First-principles data

ScNb5Ga2Si2 [Amm2] by DFT-r2SCAN => theoretical density 7.03 g/cm^3, energy relative to competing phases 53 meV atom⁻¹, E_coh per atom 5.73 eV atom⁻¹, density of states at the Fermi energy 0.39 per eV per atom
BaHSBr [Cm] by r2SCAN+rVV10 => theoretical density 3.54 g/cm^3, E_coh per atom 3.88 eV atom⁻¹
La4NiMn3O12 [R-3] by r2SCAN+U => theoretical density 6.80 g/cm^3, energy relative to competing phases 2 meV atom⁻¹
lanthanum sulfate (La2(SO4)3) [C2/c] by DFT-r2SCAN => theoretical density 3.74 g/cm^3, energy relative to competing phases -110 meV atom⁻¹, E_coh per atom 5.33 eV atom⁻¹; vs measured: density 3.6 g/cm³ (given as specific gravity)
ZrAsSe [P4/nmm] by r2SCAN+rVV10 => theoretical density 6.90 g/cm^3, E_coh per atom 5.14 eV atom⁻¹, density of states at the Fermi energy 0.35 per eV per atom
rubidium pentafluoroaluminate (Rb2AlF5) [P4/mmm] by DFT-r2SCAN => theoretical density 3.37 g/cm^3, energy relative to competing phases -7 meV atom⁻¹, E_coh per atom 4.70 eV atom⁻¹
SCl [Aea2] by r2SCAN+rVV10 => theoretical density 2.12 g/cm^3, energy relative to competing phases 6 meV atom⁻¹, E_coh per atom 2.46 eV atom⁻¹
BaHgSbH [P4/nmm] by r2SCAN+rVV10 => theoretical density 7.79 g/cm^3, E_coh per atom 2.64 eV atom⁻¹, density of states at the Fermi energy 0.16 per eV per atom
TlCrICl2 [P4mm] by DFT-r2SCAN => theoretical density 5.29 g/cm^3, E_coh per atom 2.98 eV atom⁻¹, density of states at the Fermi energy 0.186 per eV per atom
zinc-blende aluminum nitride by DFT-PBEsol => theoretical density 3.245 g/cm^3, average distance from each atom to its closest neighbor 1.896 Å, a 4.378 Å, mean distance between the nitrogen site and the 4 closest atoms 1.896 Å; vs measured: a = 4.38 Å (zincblende, 298 K); AlN (P63mc): density 3.255 g/cm³ (ceramic, 98-99.8% purity)
NaMnCrTe2 [P-4m2] by DFT-r2SCAN => theoretical density 4.26 g/cm^3, energy relative to competing phases 67 meV atom⁻¹, E_coh per atom 3.08 eV atom⁻¹
rock-salt TiC [Fm-3m], +1.6% biaxial strain in the (110) plane by DFT-PBEsol => theoretical density 4.913 g/cm^3, average distance from each atom to its closest neighbor 2.154 Å, shortest Ti–neighbor distance in the first coordination shell 2.154 Å, maximum distance from Ti to its first-shell neighbors 2.181 Å, strain along the (110) plane normal -0.885 %; vs measured: unstrained TiC (Fm-3m): density 4.9 g/cm³ (whisker)
Nb6PdPt [Pm-3] by r2SCAN+rVV10 => theoretical density 10.39 g/cm^3, E_coh per atom 6.71 eV atom⁻¹, density of states at the Fermi energy 1.05 per eV per atom
UReB4 [Cmmm], ISPIN = 1 by DFT-r2SCAN => theoretical density 12.71 g/cm^3, E_coh per atom 6.85 eV atom⁻¹, density of states at the Fermi energy 0.626 per eV per atom
LiBeAlF6 [P1] by DFT-r2SCAN => theoretical density 2.34 g/cm^3, energy relative to competing phases 92 meV atom⁻¹, E_coh per atom 5.09 eV atom⁻¹
Ba4NI4F [Pnnm] by r2SCAN+rVV10 => theoretical density 4.99 g/cm^3, energy relative to competing phases 27 meV atom⁻¹, E_coh per atom 4.19 eV atom⁻¹
NbWC2 [P-6m2] by DFT-PBEsol => theoretical density 11.59 g/cm^3, average distance from each atom to its closest neighbor 2.199 Å, a 2.954 Å, c 11.40 Å, mean distance between the niobium site and the 6 closest atoms 2.254 Å
KCu2F6 [Ima2] by DFT-r2SCAN => theoretical density 3.58 g/cm^3, energy relative to competing phases 5 meV atom⁻¹, E_coh per atom 3.64 eV atom⁻¹, density of states at the Fermi energy 0.13 per eV per atom
Lu6NiCu5Si6 [P-62m] by DFT-r2SCAN => theoretical density 8.51 g/cm^3, energy relative to competing phases 8 meV atom⁻¹, E_coh per atom 5.05 eV atom⁻¹, density of states at the Fermi energy 0.17 per eV per atom
CeScGe [I4/mmm] by DFT-r2SCAN => theoretical density 5.66 g/cm^3, energy relative to competing phases -16 meV atom⁻¹, E_coh per atom 4.74 eV atom⁻¹, density of states at the Fermi energy 0.69 per eV per atom
Cr2TiO5 [C2/c] by DFT-r2SCAN => theoretical density 4.76 g/cm^3, energy relative to competing phases 53 meV atom⁻¹, E_coh per atom 5.95 eV atom⁻¹
nitrogen dioxide (NO2) [R-3m] by r2SCAN+D4 => theoretical density 2.11 g/cm^3; vs measured: NO2 (solid, Im-3): density 1.979 g/cm³ (78 K)
LiMnAs [Pnma] by r2SCAN+rVV10 => theoretical density 4.48 g/cm^3, energy relative to competing phases 26 meV atom⁻¹, E_coh per atom 3.39 eV atom⁻¹; vs measured: LiMnAs (LiMnP type, P4/nmm): density 4.02 g/cm³ (measured density)
Zr5SnSb3 [P63/mcm] by DFT-r2SCAN => theoretical density 7.84 g/cm^3, E_coh per atom 5.13 eV atom⁻¹, density of states at the Fermi energy 0.662 per eV per atom